Crystal & Symmetry & Theory & Result \\
\hline
Ag$_2$ZnSn & P4/mmm, #123 & r²SCAN & plasma energy 8.28 eV; Fermi-surface rms average of v$_F$ 12.8 ×10⁵ m/s; resistivity–mean free path product (ρλ) 9.59 ×10⁻¹⁶ Ω m²; ħω_p,min 7.97 eV; maximum plasma frequency 8.43 eV; electrical resistivity times electron mean free path (ρ·λ) for transport along the best axis 9.37 ×10⁻¹⁶ Ω m² \\
La$_5$AuAl$_{19}$ & I4mm, #107 & r²SCAN & plasma energy 3.10 eV; Fermi-surface rms average of v$_F$ 3.89 ×10⁵ m/s; resistivity–mean free path product (ρλ) 22.6 ×10⁻¹⁶ Ω m²; ħω_p,min 2.62 eV; maximum plasma frequency 3.32 eV; electrical resistivity times electron mean free path (ρ·λ) for transport along the best axis 20.2 ×10⁻¹⁶ Ω m² \\
Rh$_5$Ge$_2$Si & Pbam, #55 & r²SCAN & plasma energy 2.63 eV; Fermi-surface rms average of v$_F$ 2.50 ×10⁵ m/s; resistivity–mean free path product (ρλ) 19.5 ×10⁻¹⁶ Ω m²; ħω_p,min 2.01 eV; maximum plasma frequency 2.97 eV; electrical resistivity times electron mean free path (ρ·λ) for transport along the best axis 16.0 ×10⁻¹⁶ Ω m² \\
Y3Ru2Ga & P4/mmm & r²SCAN & plasma energy 5.14 eV; Fermi-surface rms average of v$_F$ 6.33 ×10⁵ m/s; resistivity–mean free path product (ρλ) 12.5 ×10⁻¹⁶ Ω m²; ħω_p,min 4.28 eV; maximum plasma frequency 5.51 eV; electrical resistivity times electron mean free path (ρ·λ) for transport along the best axis 10.8 ×10⁻¹⁶ Ω m² \\
LaSn$_4$ & Imma, #74 & r²SCAN & plasma energy 4.27 eV; Fermi-surface rms average of v$_F$ 6.73 ×10⁵ m/s; resistivity–mean free path product (ρλ) 19.5 ×10⁻¹⁶ Ω m²; ħω_p,min 4.01 eV; maximum plasma frequency 4.57 eV; electrical resistivity times electron mean free path (ρ·λ) for transport along the best axis 17.8 ×10⁻¹⁶ Ω m² \\
BaLaPd10 & Pmmm & r²SCAN & plasma energy 3.76 eV; Fermi-surface rms average of v$_F$ 3.33 ×10⁵ m/s; resistivity–mean free path product (ρλ) 12.6 ×10⁻¹⁶ Ω m²; ħω_p,min 2.89 eV; maximum plasma frequency 4.65 eV; electrical resistivity times electron mean free path (ρ·λ) for transport along the best axis 7.88 ×10⁻¹⁶ Ω m² \\
TiFe$_2$Ir & F$\bar{4}$3m, #216 & r²SCAN & plasma energy 3.07 eV; Fermi-surface rms average of v$_F$ 3.90 ×10⁵ m/s; resistivity–mean free path product (ρλ) 24.0 ×10⁻¹⁶ Ω m²; current spin polarisation P 68 % \\
Y2Rh3PdGa4 & P-4m2 & r²SCAN & plasma energy 4.46 eV; Fermi-surface rms average of v$_F$ 5.23 ×10⁵ m/s; resistivity–mean free path product (ρλ) 13.7 ×10⁻¹⁶ Ω m²; ħω_p,min 3.60 eV; maximum plasma frequency 4.83 eV; electrical resistivity times electron mean free path (ρ·λ) for transport along the best axis 11.1 ×10⁻¹⁶ Ω m² \\
Zr$_2$Ni$_2$P$_3$ & C2/m, #12 & r²SCAN & plasma energy 2.58 eV; Fermi-surface rms average of v$_F$ 3.24 ×10⁵ m/s; resistivity–mean free path product (ρλ) 26.3 ×10⁻¹⁶ Ω m²; ħω_p,min 2.49 eV; maximum plasma frequency 2.68 eV; electrical resistivity times electron mean free path (ρ·λ) for transport along the best axis 23.0 ×10⁻¹⁶ Ω m² \\
Pu$_3$Au$_4$Zn$_2$ & C2/m, #12 & r²SCAN & plasma energy 1.96 eV; Fermi-surface rms average of v$_F$ 2.25 ×10⁵ m/s; resistivity–mean free path product (ρλ) 32.6 ×10⁻¹⁶ Ω m²; ħω_p,min 1.70 eV; maximum plasma frequency 2.15 eV; electrical resistivity times electron mean free path (ρ·λ) for transport along the best axis 29.5 ×10⁻¹⁶ Ω m² \\
Ti$_4$Nb$_2$C$_3$As$_3$ & C2/c, #15 & r²SCAN & plasma energy 2.74 eV; Fermi-surface rms average of v$_F$ 3.17 ×10⁵ m/s; resistivity–mean free path product (ρλ) 21.6 ×10⁻¹⁶ Ω m²; ħω_p,min 2.32 eV; maximum plasma frequency 2.93 eV; electrical resistivity times electron mean free path (ρ·λ) for transport along the best axis 18.4 ×10⁻¹⁶ Ω m² \\
Bi3Ir & Im-3 & r²SCAN+rVV10 & plasma energy 0.86 eV; Fermi-surface rms average of v$_F$ 4.09 ×10⁵ m/s; resistivity–mean free path product (ρλ) 309 ×10⁻¹⁶ Ω m² \\